DFT results

Calculations on monoclinic AgCuF₈ (No. 12) with GGA-PBE yield a magnetic moment of 0.04 μB/atom.

With GGA-PBEsol, we obtain for trigonal AgCuTi (No. 156) a lowest zone-center optical phonon frequency (negative if imaginary) of 75.09 cm-1, a ρ_ab (phonon-limited, 300 K) of 36.13 micro-ohm cm, an e-ph resistivity at 300 K (I ∥ c) of 82.74 micro-ohm cm, an electron-phonon coupling constant λ of 1.158 and an electronic mean free path ℓ at 300 K of 2.868 nm.

Calculations on cubic MgSO₃ (No. 215) with GGA-PBE yield a calculated E_g^dir of 5.06 eV.

With r²SCAN, we obtain for rhombohedral PaZrAs₂ (No. 166) (spin polarisation off) a crystallographic density D_x of 8.84 g/cc, a cohesive energy (E_coh) of 5.71 eV/atom and a N(E_F) of 0.886 per eV per atom.